DFT results

| crystal | space group | case | functional | result |
|---|---|---|---|---|
| Sc₃AsS₂Se₄ | #8 | - | HSE06+D3(BJ) | lowest optical-branch frequency at the BZ center (negative for an imaginary mode) 71.53 cm^-1 |
| BaSbO(BO₃) | #62 | free carriers (electrons) | HSE06 + SOC | thermopower S with 1e+18 carriers/cm³ at 900 K -730 uV/K; thermopower S with 1e+19 carriers/cm³ at 900 K -532 uV/K; thermopower S with 1e+20 carriers/cm³ at 900 K -337 uV/K; thermopower S with 1e+21 carriers/cm³ at 900 K -157 uV/K |
| TaWMo₂C₄ | #156 | +2% biaxial strain in the (0001) plane | r²SCAN | lattice parameter a 3.003 Å; c-axis lattice parameter 11.29 Å; density 11.38 g/cc; average distance from each atom to its closest neighbor 2.219 Å; minimum first-shell coordination distance d_min of C 2.200 Å; distance from C to its farthest first-shell neighbor 2.287 Å |
| Rb₂KZn₂F₇ | #139 | - | HSE | K_HSE06 50.2 GPa; modulus of rigidity from HSE06 24 GPa; E (HSE06) 62 GPa |